Computed values

compound & symmetry & method & mean phonon frequency (Li) [cm-1] & mean phonon frequency (Nb) [cm-1] & mean phonon frequency (O) [cm-1] \\
\hline
NbLi3O4 & Pmn21, #31 & DFT (r2SCAN) & 413 & 268 & 435 \\